tetragonal ZrPtGe$_2$ (space group P4/nmm), under 8 GPa
functional: r²SCAN
ΔV/V$_0$: -5.070 %

rhombohedral Ga$_5$N$_2$As$_3$ (space group R3m), under 9 GPa
functional: r²SCAN
ΔV/V$_0$: -7.888 %

rhombohedral Ga$_7$N$_2$As$_3$Sb$_2$ (space group R3m), under 1 GPa
functional: r²SCAN
ΔV/V$_0$: -1.328 %

tetragonal ordered In$_{0.5}$Al$_{0.5}$N (space group P$\bar{4}$m2), under 3 GPa
functional: GGA-PBEsol
ΔV/V$_0$: -1.718 %